At the LDA level, InAl₃ (space group #187) shows a volume of the conventional unit cell of 73.14 Å³, a number of formula units Z of 1 and a volume per atom of 18.29 Å³.

At the r2SCAN level, RuB3 (space group P21/m) shows a volume of the conventional unit cell (Z = 2) of 66.88 Å³.

According to r²SCAN+rVV10, MoHf₂Se₃Te₃ (space group #156) has a volume of the conventional unit cell of 235.6 Å³ and a number of formula units Z of 1.

At the r²SCAN+rVV10 level, C5H10Cl4N3O2P3 (space group P-1) shows a volume of the conventional unit cell (Z = 2) of 692.8 Å³.

At the LDA level, ZrTe₂ (zirconium ditelluride) (space group #166) shows a volume of the conventional unit cell (hexagonal axes) of 259.4 Å³ and a number of atoms in the cell of 9.

At the PBEsol level, WMo₂ (space group #12) shows a volume of the conventional unit cell of 185.3 Å³ and a number of formula units Z of 4.

According to r2SCAN, Co₃Fe (space group #221) has a volume of the conventional unit cell (Z = 1) of 44.20 Å³.

According to r2SCAN, hexagonal Ce₃Al has a volume of the conventional unit cell of 211.4 Å³ and a number of formula units Z of 2.

At the HSE06 level, Rb2MgCdF6 (space group Fm-3m) shows a volume of the conventional unit cell of 614.8 Å³ and a number of atoms in the cell of 40.

At the r2SCAN level, FeB-type TiSi (space group Pnma) shows a volume of the conventional unit cell of 117.9 Å³ and a number of formula units Z of 4.

At the PBEsol level, Hf2RuCu (space group P4/mmm) shows a volume of the conventional unit cell of 65.91 Å³ and a number of atoms in the cell of 4.

At the rev-vdW-DF2 level, Mg₃Y₂Au₂ (space group #65) shows a volume of the conventional unit cell (Z = 2) of 336.2 Å³.